Simulation summary

## Co<sub>5</sub>NiIn<sub>2</sub> in #139
PBEsol results
remark: another spin order may be lower
net moment per formula unit: 6.95 μB

## LuOBr in P4/nmm
HSE06 results
net moment per formula unit: 0.00 μB